First-principles data

[r2SCAN+rVV10] film of YVO4 (110) (I41/amd) on Y6WO12 (01-12) (R-3): ideal work of separation (W_sep) = 1.92 J m-2, shortest nearest-neighbor distance across the interface = 2.18 Å, interface dipole = 2.61 eV
[r2SCAN] CdSe (10-10) covered by Yb: interface energy per unit area = -3.45 J m-2
[r2SCAN] LaYCu2O2Se2 in P4mm: root mean square atomic displacement (O, ∥ c, 298 K) = 0.096 Å, O RMS displacement ⊥ c at 298 K = 0.077 Å, root mean square atomic displacement (Se, ∥ c, 298 K) = 0.099 Å, Se RMS displacement ⊥ c at 298 K = 0.102 Å
[r2SCAN+rVV10] Rh(O2)F4 in P-1: electron effective mass m* = 4.80 m_0
[r2SCAN+rVV10] Im-3m Ta(110) on Fm-3m CaS(100) (remark: this method failed a lab check: work of separation): ideal work of separation (W_sep) = 1.22 J m-2
[r2SCAN+rVV10] film of As (0001) (R-3m) on W (100) (Im-3m), lattice match 2: ideal work of separation (W_sep) = 3.21 J m-2, shortest nearest-neighbor distance across the interface = 2.42 Å, contact potential difference Φ(As) − Φ(W) = -0.0376 eV
[r2SCAN] CaAgF4 in I41/a: E_hull = 86 meV per atom, atomisation energy per atom = 4.12 eV atom⁻¹, crystallographic density D_x = 4.57 g/cm^3
[r2SCAN+rVV10] LaBi2Cu2O4S2 in I4/mmm: spectral width of the indefinite-permittivity range = 0.48 eV, mean imaginary part of the interband dielectric function from 800 to 2500 nm = 0.24